| Formula | Theory | Remark | Minimum thermal conductivity at 300 K (Cahill-Pohl model) [W/(m K)] | Cahill–Pohl κ_min in the high-temperature limit [W/(m K)] | Speed of sound (longitudinal) [km/s] | Transverse speed of sound [km/s] |
|---|---|---|---|---|---|---|
| a-HfO₂–SrO–Sc₂O₃ (61.5 mol% HfO₂, 35.9 mol% SrO, 2.6 mol% Sc₂O₃) | r2SCAN+rVV10 | a learned potential made the glass | 0.79 | 0.86 | 4.49 | 2.34 |
| a-Si₅₈C₄₂ (density 2.481 g/cm³) | r2SCAN+rVV10 | a learned potential made the glass | 1.4 | 2.0 | 9.10 | 5.81 |